Computed values

LiNbO3-type ZnGeO3 in R3c, O 1s core level by HSE06 => binding energy from the valence band top 527.19 eV